Computed values

monoclinic Ba-Ni-In compound BaNiIn (space group P21/m, monoclinic) / r2SCAN+rVV10 / density of states at the Fermi energy: 0.64 per eV per atom
rhombohedral Ca-Zn-Al compound CaZnAl (space group R-3m, rhombohedral) / DFT (r2SCAN) / density of states at the Fermi energy: 0.42 per eV per atom
tetragonal calcium scandium nickel arsenide Ca2ScNi3As4 (space group P-4m2, tetragonal) / DFT (r2SCAN) / density of states at the Fermi energy: 0.42 per eV per atom
orthorhombic Rh-Pd-Pt compound Rh2Pd3Pt3 (space group Immm, orthorhombic) / DFT (r2SCAN) / density of states at the Fermi energy: 1.05 per eV per atom
orthorhombic Sr-Au-Ga-Sn compound Sr2Au6GaSn (space group Pmmn, orthorhombic) / DFT (r2SCAN) / density of states at the Fermi energy: 0.34 per eV per atom
monoclinic yttrium scandium selenide Y2Sc3Se6 (space group C2/m, monoclinic) / DFT (r2SCAN) / density of states at the Fermi energy: 0.47 per eV per atom
rhombohedral Hf2BBi (space group R-3m, rhombohedral) / DFT (r2SCAN) / density of states at the Fermi energy: 0.57 per eV per atom
rhombohedral TaZr3C2N2 (space group R-3m, rhombohedral) / DFT (r2SCAN) / density of states at the Fermi energy: 0.29 per eV per atom
monoclinic calcium palladium ruthenium oxide Ca2PdRuO6 (space group C2/m, monoclinic) / DFT (r2SCAN) / density of states at the Fermi energy: 0.11 per eV per atom
In2Sn (space group I4/mmm) / DFT (r2SCAN) / density of states at the Fermi energy: 0.47 per eV per atom
trigonal Y-Ga compound Y2Ga7 (space group P-3m1, trigonal) / DFT (r2SCAN) / density of states at the Fermi energy: 0.29 per eV per atom
BaPtGa6 (space group P4/mmm) / DFT (r2SCAN) / density of states at the Fermi energy: 0.28 per eV per atom